First-principles data

crystal; symmetry; system; theory; result
Sr4ZnSi3; No. 25; -; r²SCAN; "lightness (L*) 69; CIE a* -2; b* 0.00; C* 2"
InTa4Te6Se2; No. 44; -; r2SCAN+rVV10; "centre of gravity of the occupied Te 5s states with respect to the top of the valence band -11.52 eV; Te 5p orbital occupancy per atom 4.3; centre of gravity of the occupied Te 5p states with respect to the top of the valence band -3.11 eV; Se 4p orbital occupancy per atom 4.3; centre of gravity of the occupied Se 4p states with respect to the top of the valence band -3.67 eV"
Ru2AlSi2; No. 164; -; GGA-PBEsol; mean density of states in a window of roughly ±0.2 eV centred on E_F 0.606 states/eV per atom
La4RuAu3; No. 6; (100) surface, top layer La, then Ru; r²SCAN; E_vac − E_F 2.90 eV
BeO (10-10) on top of RuP2 (101); -; -; r2SCAN+rVV10; "ideal work of separation (W_sep) 0.68 J/m2; minimum distance across the interface d_min 2.23 Å; potential step due to the interface dipole -0.43 eV"
Sr2ZnTeS5; No. 36; -; r²SCAN; electron effective mass 0.37 m0
PbS; No. 63; -; optB86b-vdW; net spin moment 0.00 μB per atom
YSc2Ga4; Immm; -; r²SCAN; "Bader partial charge averaged over Y sites 1.65 e; Bader partial charge averaged over Sc sites 1.51 e; Bader partial charge averaged over Ga sites -1.17 e"